First-principles data

| formula | symmetry | method | unit-cell volume (Z = 1) [Å³] |
|---|---|---|---|
| YMgPt₂Sn | No. 156 | GGA-PBE | 108.4 |